Simulation summary

| crystal | symmetry | functional | remark | total spin moment [μB/formula unit] |
|---|---|---|---|---|
| Sr2NiTaO6 | I4/m | r2SCAN+U | the magnetic order is undecided | 0.00 |
| EuLi2Si | Pmmn, No. 59 | r²SCAN | - | 7.01 |
| SnPbO3 | R3c, No. 161 | r²SCAN | - | 0.00 |
| Mn4Ni7Zn | P4/mmm | r²SCAN | - | 5.87 |